Calculated properties

rVV10 run on C10H6Ga2F4N4 [C2/m] finished: volume of the unit cell = 614.2 Å³, number of atoms in the cell = 52
r2SCAN meta-GGA run on V8BaO21 [P-1] finished: volume of the conventional unit cell = 796.8 Å³, number of atoms in the cell = 60, volume per atom = 13.28 Å³
r2SCAN meta-GGA run on ordered V3W1.5Mo0.5 [P2_1/m] finished: unit cell volume (20 atoms) = 284.6 Å³
r2SCAN+rVV10 run on MgCu2SiS4 [I-42m] finished: cell volume (Z = 2) = 294.2 Å³